DFT results

Formula	Space group	Functional	Result
Cs2RuBr5Cl	I4mm	r2SCAN+rVV10	electron mass (in the ab plane) 20 m_e; electron mass (along c) 23 m_e
TlSrCrCl6	P-31c	r2SCAN+U+rVV10	electron mass (in the ab plane) 5.0 m_e; electron mass (along c) 3.4 m_e
SrAcON	P4/mmm	DFT (r2SCAN)	electron mass (in the ab plane) 0.30 m_e; electron mass (along c) 1.3 m_e
SrGeSeO6	P312	DFT (r2SCAN)	electron mass (in the ab plane) 0.57 m_e; electron mass (along c) 0.73 m_e
Ra2NpS4	Pbam	r2SCAN+rVV10	electron mass (along c) 4.4 m_e; electron mass (along b) 18 m_e; electron mass (along a) 27 m_e
C10H10N6	P-1	r2SCAN+rVV10	electron mass (at 19° from [1−11]) 5.9 m_e; electron mass (at 13° from the normal to the bc plane) 9.2 m_e; electron mass (at 14° from [011]) 9.6 m_e
RbAgCoCl4	P2_1/m	r2SCAN+U+rVV10	electron mass (along b) 9.8 m_e; electron mass (at 4° from [101]) 20 m_e; electron mass (at 18° from [10−1]) 39 m_e
CuMgCoF6	C2/c	r2SCAN+U	electron mass (at 26° from [101]) 4.0 m_e; electron mass (at 4° from [10−1]) 12 m_e; electron mass (along b) 35 m_e
UCl4F	I4/m	r2SCAN+rVV10	electron mass (along c) 9.2 m_e
CsNaTlSb	R3m	r2SCAN+rVV10	electron mass (in the ab plane) 0.34 m_e; electron mass (along c) 0.58 m_e
Na2ScBr5	Cmcm	r2SCAN+rVV10	electron mass (along a) 1.6 m_e; electron mass (along b) 5.7 m_e; electron mass (along c) 12 m_e
C3H5ClCu2N4S	C2/c	r2SCAN+rVV10	electron mass (at 9° from c) 14 m_e; electron mass (at 9° from the normal to the bc plane) 23 m_e; electron mass (along b) 31 m_e
KHgPuS3	Cmcm	r2SCAN+rVV10	electron mass (along c) 2.2 m_e; electron mass (along a) 6.6 m_e
Ag2SiSe3	P21/c	DFT (r2SCAN)	electron mass (at 25° from [101]) 0.17 m_e; electron mass (across that direction) 0.20 m_e
Na2PuCl5	Cmcm	r2SCAN+rVV10	electron mass (along a) 5.7 m_e; electron mass (along c) 20 m_e
ScAlO3	R-3	DFT (r2SCAN)	electron mass (in the ab plane) 2.8 m_e; electron mass (along c) 4.6 m_e
Ag9Si2O8(NO3)	P1	DFT (r2SCAN)	electron mass (at 16° from [1−10]) 0.41 m_e; electron mass (at 20° from [101]) 0.56 m_e; electron mass (at 14° from [110]) 0.93 m_e
Rb2SrCd2O4	C2/m	DFT (r2SCAN)	electron mass (at 21° from the normal to the ab plane) 0.29 m_e; electron mass (along [10−1]) 0.60 m_e; electron mass (along b) 0.66 m_e
Ca3Al2N4	Pnnm	DFT (r2SCAN)	electron mass (along a) 0.25 m_e; electron mass (along c) 0.52 m_e; electron mass (along b) 0.68 m_e
C10H8AgClN2	C2/c	r2SCAN+rVV10	electron mass (along c) 5.2 m_e; electron mass (normal to the bc plane) 19 m_e; electron mass (along b) 43 m_e
CsTl2ClF2	P2_1/m	r2SCAN+rVV10	electron mass (along b) 0.60 m_e; electron mass (along [10−1]) 0.96 m_e; electron mass (at 4° from [101]) 2.2 m_e
KYPuCl6	P-31c	r2SCAN+rVV10	electron mass (in the ab plane) 2.4 m_e; electron mass (along c) 11 m_e
CsLiTiO3	Cmcm	DFT (r2SCAN)	electron mass (along c) 1.0 m_e; electron mass (along a) 2.1 m_e; electron mass (along b) 45 m_e
FrAg2CuSe2	C2/m	r2SCAN+rVV10	electron mass (along b) 0.35 m_e; electron mass (at 7° from [10−1]) 0.44 m_e; electron mass (at 13° from [101]) 1.2 m_e
Ba2LaFe3O9	P-3m1	r2SCAN+U	electron mass (in the ab plane) 0.21 m_e; electron mass (along c) 17 m_e
MnFe3(PO4)4	Pmn2_1	r2SCAN+U	electron mass (along b) 6.3 m_e; electron mass (along a) 21 m_e
C15H13NO4	P-1	r2SCAN+rVV10	electron mass (at 8° from the normal to the bc plane) 1.9 m_e; electron mass (at 8° from [011]) 21 m_e
YCuSnTe3	P2_1/m	r2SCAN+rVV10	electron mass (at 2° from c) 0.12 m_e; electron mass (along b) 0.52 m_e; electron mass (at 2° from the normal to the bc plane) 1.9 m_e
K5GaSn2	P2_1/m	DFT (r2SCAN)	electron mass (at 14° from [101]) 0.20 m_e; electron mass (across that direction) 0.32 m_e
CsEuI3	P4/mbm	r2SCAN+rVV10	electron mass (in the ab plane) 0.77 m_e; electron mass (along c) 0.45 m_e
Ra2Sr2Sb2O	I4/mmm	r2SCAN+rVV10	electron mass (in the ab plane) 0.18 m_e; electron mass (along c) 0.95 m_e
YVO4	Cmcm	DFT (r2SCAN)	electron mass (along a) 0.98 m_e; electron mass (along b) 1.7 m_e; electron mass (along c) 2.3 m_e